Calculated properties

When amorphous B₇₃H₂₇ (mass density 2.136 g cm⁻³) is calculated with r2SCAN+rVV10 (remark: a learned potential made the glass; the glass is under strong stress; the alloy has partly unmixed), the system pressure is 13.8 GPa.
When monoclinic Ag₂Au₄Ba₃ in C2/m is calculated with r2SCAN, the closest Ag–Au contact distance is 2.77 Å and the closest Ba–Au contact distance is 3.48 Å.